Simulation summary

Zr$_{2}$NiAs (Amm2, #38) was studied in r2SCAN, where its E$_{hull}$ equals 28 meV atom⁻¹, its energy of cohesion equals 5.63 eV atom⁻¹, its DOS at E$_{F}$ equals 0.72 per eV per atom, its unrenormalized Sommerfeld coefficient γ$_{0}$ equals 6.80 mJ/(mol K²) and its volumetric mass density equals 7.45 g cm⁻³. NiPd$_{5}$Al$_{6}$ (Immm, #71) was studied in r2SCAN, where its E$_{hull}$ equals 42 meV atom⁻¹, its energy of cohesion equals 4.73 eV atom⁻¹, its DOS at E$_{F}$ equals 0.32 per eV per atom, its unrenormalized Sommerfeld coefficient γ$_{0}$ equals 8.9 mJ/(mol K²) and its volumetric mass density equals 7.54 g cm⁻³. Zr$_{3}$Ni$_{2}$Si$_{3}$ (Cmcm, #63) was studied in r2SCAN, where its E$_{hull}$ equals 0.0 meV atom⁻¹, its energy of cohesion equals 6.00 eV atom⁻¹, its DOS at E$_{F}$ equals 0.43 per eV per atom, its unrenormalized Sommerfeld coefficient γ$_{0}$ equals 8.16 mJ/(mol K²) and its volumetric mass density equals 6.34 g cm⁻³. Sr$_{3}$Cu$_{3}$Zn$_{8}$ (Immm, #71) was studied in r2SCAN, where its E$_{hull}$ equals 51 meV atom⁻¹, its energy of cohesion equals 2.23 eV atom⁻¹, its DOS at E$_{F}$ equals 0.41 per eV per atom, its unrenormalized Sommerfeld coefficient γ$_{0}$ equals 13.6 mJ/(mol K²) and its volumetric mass density equals 5.81 g cm⁻³. KNa2ThF8 (I-4m2) was studied in r2SCAN, where its E$_{hull}$ equals 91 meV atom⁻¹, its energy of cohesion equals 4.64 eV atom⁻¹, its DOS at E$_{F}$ equals 0.62 per eV per atom, its unrenormalized Sommerfeld coefficient γ$_{0}$ equals 17.4 mJ/(mol K²), its volumetric mass density equals 4.23 g cm⁻³ and its energy of formation including the spin-orbit interaction equals -3.309 eV atom⁻¹. Mn2FeAuN (P4/mmm) was studied in r2SCAN, where its E$_{hull}$ equals 27 meV atom⁻¹, its energy of cohesion equals 4.22 eV atom⁻¹, its DOS at E$_{F}$ equals 0.32 per eV per atom, its unrenormalized Sommerfeld coefficient γ$_{0}$ equals 3.75 mJ/(mol K²), its volumetric mass density equals 10.01 g cm⁻³ and its energy of formation including the spin-orbit interaction equals -0.370 eV atom⁻¹. Within r2SCAN, La$_{2}$PtZnIn (P2$_{1}$/m, #11) is found to have an E$_{hull}$ of 54 meV atom⁻¹, an energy of cohesion of 4.30 eV atom⁻¹, a DOS at E$_{F}$ of 0.56 per eV per atom, an unrenormalized Sommerfeld coefficient γ$_{0}$ of 6.60 mJ/(mol K²), a volumetric mass density of 8.33 g cm⁻³ and an energy of formation including the spin-orbit interaction of -0.807 eV atom⁻¹. Within r2SCAN, LiPaU$_{2}$S$_{4}$ (P2/m, #10) is found to have an E$_{hull}$ of 38 meV atom⁻¹, an energy of cohesion of 5.57 eV atom⁻¹, a DOS at E$_{F}$ of 0.64 per eV per atom, an unrenormalized Sommerfeld coefficient γ$_{0}$ of 12.00 mJ/(mol K²), a volumetric mass density of 8.30 g cm⁻³ and an energy of formation including the spin-orbit interaction of -1.732 eV atom⁻¹. Within r2SCAN, ScZrCS (P$\bar{6}$m2, #187) is found to have an E$_{hull}$ of 44 meV atom⁻¹, an energy of cohesion of 6.60 eV atom⁻¹, a DOS at E$_{F}$ of 0.47 per eV per atom, an unrenormalized Sommerfeld coefficient γ$_{0}$ of 4.44 mJ/(mol K²) and a volumetric mass density of 4.86 g cm⁻³. La3Zn4Sn2 (C2/m) was studied in r2SCAN, where its E$_{hull}$ equals 24 meV atom⁻¹, its energy of cohesion equals 3.31 eV atom⁻¹, its DOS at E$_{F}$ equals 0.45 per eV per atom, its unrenormalized Sommerfeld coefficient γ$_{0}$ equals 9.54 mJ/(mol K²), its volumetric mass density equals 6.65 g cm⁻³ and its energy of formation including the spin-orbit interaction equals -0.626 eV atom⁻¹. Within r2SCAN, MgScNb2N4 (P2/m) is found to have an E$_{hull}$ of 109 meV atom⁻¹, an energy of cohesion of 6.20 eV atom⁻¹, a DOS at E$_{F}$ of 0.39 per eV per atom, an unrenormalized Sommerfeld coefficient γ$_{0}$ of 7.28 mJ/(mol K²) and a volumetric mass density of 6.06 g cm⁻³. Within r2SCAN, Ba$_{4}$Cu (I4/m, #87) is found to have an E$_{hull}$ of 61 meV atom⁻¹, an energy of cohesion of 2.36 eV atom⁻¹, a DOS at E$_{F}$ of 0.90 per eV per atom, an unrenormalized Sommerfeld coefficient γ$_{0}$ of 10.60 mJ/(mol K²) and a volumetric mass density of 4.12 g cm⁻³. Within r2SCAN, Mg17IrZn11 (Cm) is found to have an E$_{hull}$ of 33 meV atom⁻¹, an energy of cohesion of 1.93 eV atom⁻¹, a DOS at E$_{F}$ of 0.28 per eV per atom, an unrenormalized Sommerfeld coefficient γ$_{0}$ of 19.1 mJ/(mol K²), a volumetric mass density of 4.23 g cm⁻³ and an energy of formation including the spin-orbit interaction of -0.117 eV atom⁻¹. Within r2SCAN, CaTl3 (Pm-3m) is found to have an E$_{hull}$ of 0.0 meV atom⁻¹, an energy of cohesion of 2.37 eV atom⁻¹, a DOS at E$_{F}$ of 0.48 per eV per atom, an unrenormalized Sommerfeld coefficient γ$_{0}$ of 4.52 mJ/(mol K²), a volumetric mass density of 9.66 g cm⁻³ and an energy of formation including the spin-orbit interaction of -0.332 eV atom⁻¹. Within r2SCAN, Ti$_{2}$Co$_{3}$Ir$_{3}$ (Pmmm, #47) is found to have an E$_{hull}$ of 82 meV atom⁻¹, an energy of cohesion of 6.10 eV atom⁻¹, a DOS at E$_{F}$ of 0.65 per eV per atom, an unrenormalized Sommerfeld coefficient γ$_{0}$ of 12.16 mJ/(mol K²), a volumetric mass density of 13.36 g cm⁻³ and an energy of formation including the spin-orbit interaction of -0.488 eV atom⁻¹. FeRh6Pt (P4/mmm) was studied in r2SCAN, where its E$_{hull}$ equals 51 meV atom⁻¹, its energy of cohesion equals 5.43 eV atom⁻¹, its DOS at E$_{F}$ equals 1.20 per eV per atom, its unrenormalized Sommerfeld coefficient γ$_{0}$ equals 22.64 mJ/(mol K²), its volumetric mass density equals 13.07 g cm⁻³ and its energy of formation including the spin-orbit interaction equals -0.057 eV atom⁻¹. BaMgCu$_{2}$ (R$\bar{3}$m, #166) was studied in r2SCAN, where its E$_{hull}$ equals 59 meV atom⁻¹, its energy of cohesion equals 2.92 eV atom⁻¹, its DOS at E$_{F}$ equals 0.57 per eV per atom, its unrenormalized Sommerfeld coefficient γ$_{0}$ equals 5.40 mJ/(mol K²) and its volumetric mass density equals 4.83 g cm⁻³. Within r2SCAN, BaIn3Ge (I4mm) is found to have an E$_{hull}$ of 47 meV atom⁻¹, an energy of cohesion of 3.06 eV atom⁻¹, a DOS at E$_{F}$ of 0.23 per eV per atom, an unrenormalized Sommerfeld coefficient γ$_{0}$ of 2.75 mJ/(mol K²) and a volumetric mass density of 6.41 g cm⁻³. Ce$_{6}$Mg$_{23}$Ge (Fm$\bar{3}$m, #225) was studied in r2SCAN, where its E$_{hull}$ equals 0.0 meV atom⁻¹, its energy of cohesion equals 2.38 eV atom⁻¹, its DOS at E$_{F}$ equals 0.69 per eV per atom, its unrenormalized Sommerfeld coefficient γ$_{0}$ equals 48.6 mJ/(mol K²) and its volumetric mass density equals 3.15 g cm⁻³. PdAs$_{2}$ (Pnnm, #58) was studied in r2SCAN, where its E$_{hull}$ equals 22 meV atom⁻¹, its energy of cohesion equals 3.60 eV atom⁻¹, its DOS at E$_{F}$ equals 0.26 per eV per atom, its unrenormalized Sommerfeld coefficient γ$_{0}$ equals 1.80 mJ/(mol K²) and its volumetric mass density equals 7.53 g cm⁻³. Experiment gives PdAs2 (pyrite, Pa-3) a density of 7.94 g/cm³ (298 K). Within r2SCAN, CePaO$_{4}$ (I4$_{1}$/amd, #141) is found to have an E$_{hull}$ of 21 meV atom⁻¹, an energy of cohesion of 7.57 eV atom⁻¹, a DOS at E$_{F}$ of 0.32 per eV per atom, an unrenormalized Sommerfeld coefficient γ$_{0}$ of 4.50 mJ/(mol K²), a volumetric mass density of 8.79 g cm⁻³ and an energy of formation including the spin-orbit interaction of -3.962 eV atom⁻¹. LaPd$_{7}$P$_{2}$ (I4/mmm, #139) was studied in r2SCAN, where its E$_{hull}$ equals 123 meV atom⁻¹, its energy of cohesion equals 4.56 eV atom⁻¹, its DOS at E$_{F}$ equals 0.45 per eV per atom, its unrenormalized Sommerfeld coefficient γ$_{0}$ equals 10.5 mJ/(mol K²) and its volumetric mass density equals 9.43 g cm⁻³. Within r2SCAN, Ca$_{3}$Pt$_{8}$Au (R3m, #160) is found to have an E$_{hull}$ of 3 meV atom⁻¹, an energy of cohesion of 5.40 eV atom⁻¹, a DOS at E$_{F}$ of 0.64 per eV per atom, an unrenormalized Sommerfeld coefficient γ$_{0}$ of 18.1 mJ/(mol K²), a volumetric mass density of 14.26 g cm⁻³ and an energy of formation including the spin-orbit interaction of -0.781 eV atom⁻¹. Within r2SCAN, Sc$_{6}$C$_{2}$Bi$_{3}$ (I4/mmm, #139) is found to have an E$_{hull}$ of 45 meV atom⁻¹, an energy of cohesion of 4.97 eV atom⁻¹, a DOS at E$_{F}$ of 0.37 per eV per atom, an unrenormalized Sommerfeld coefficient γ$_{0}$ of 9.5 mJ/(mol K²), a volumetric mass density of 6.37 g cm⁻³ and an energy of formation including the spin-orbit interaction of -0.747 eV atom⁻¹. Within r2SCAN, YGeS (I4/mmm, #139) is found to have an E$_{hull}$ of 74 meV atom⁻¹, an energy of cohesion of 5.16 eV atom⁻¹, a DOS at E$_{F}$ of 0.31 per eV per atom, an unrenormalized Sommerfeld coefficient γ$_{0}$ of 2.16 mJ/(mol K²) and a volumetric mass density of 5.11 g cm⁻³. Within r2SCAN, NiCo$_{5}$Se$_{8}$ (F$\bar{4}$3m, #216) is found to have an E$_{hull}$ of 8 meV atom⁻¹, an energy of cohesion of 3.81 eV atom⁻¹, a DOS at E$_{F}$ of 0.31 per eV per atom, an unrenormalized Sommerfeld coefficient γ$_{0}$ of 10.4 mJ/(mol K²) and a volumetric mass density of 6.74 g cm⁻³. Ag$_{6}$Cu$_{6}$Sb$_{4}$SeS$_{12}$ (I$\bar{4}$3m, #217) was studied in r2SCAN, where its E$_{hull}$ equals 26 meV atom⁻¹, its energy of cohesion equals 3.32 eV atom⁻¹, its DOS at E$_{F}$ equals 0.49 per eV per atom, its unrenormalized Sommerfeld coefficient γ$_{0}$ equals 33.3 mJ/(mol K²), its volumetric mass density equals 5.32 g cm⁻³ and its energy of formation including the spin-orbit interaction equals -0.254 eV atom⁻¹. AgFrCl₃ (Pm3̄m, #221) was studied in r²SCAN+rVV10, where its E$_{hull}$ equals 0.0 meV atom⁻¹, its DOS at E$_{F}$ equals 0.26 per eV per atom, its unrenormalized Sommerfeld coefficient γ$_{0}$ equals 3.00 mJ/(mol K²), its volumetric mass density equals 5.37 g cm⁻³ and its energy of formation including the spin-orbit interaction equals -1.381 eV atom⁻¹. Within r2SCAN, Hf$_{2}$NbIr (P4/mmm, #123) is found to have an E$_{hull}$ of 97 meV atom⁻¹, an energy of cohesion of 7.08 eV atom⁻¹, a DOS at E$_{F}$ of 0.94 per eV per atom, an unrenormalized Sommerfeld coefficient γ$_{0}$ of 8.84 mJ/(mol K²), a volumetric mass density of 14.39 g cm⁻³ and an energy of formation including the spin-orbit interaction of -0.517 eV atom⁻¹. VRu3 (P63/mmc) was studied in r2SCAN, where its E$_{hull}$ equals 71 meV atom⁻¹, its energy of cohesion equals 6.01 eV atom⁻¹, its DOS at E$_{F}$ equals 1.25 per eV per atom, its unrenormalized Sommerfeld coefficient γ$_{0}$ equals 11.80 mJ/(mol K²) and its volumetric mass density equals 10.94 g cm⁻³. Within r2SCAN, HfRhSn (P$\bar{6}$2c, #190) is found to have an E$_{hull}$ of 0.0 meV atom⁻¹, an energy of cohesion of 5.79 eV atom⁻¹, a DOS at E$_{F}$ of 0.38 per eV per atom, an unrenormalized Sommerfeld coefficient γ$_{0}$ of 2.70 mJ/(mol K²), a volumetric mass density of 11.88 g cm⁻³ and an energy of formation including the spin-orbit interaction of -0.772 eV atom⁻¹. Within r2SCAN, ZnInGa (F$\bar{4}$3m, #216) is found to have an E$_{hull}$ of 45 meV atom⁻¹, an energy of cohesion of 2.20 eV atom⁻¹, a DOS at E$_{F}$ of 0.34 per eV per atom, an unrenormalized Sommerfeld coefficient γ$_{0}$ of 2.37 mJ/(mol K²) and a volumetric mass density of 6.68 g cm⁻³.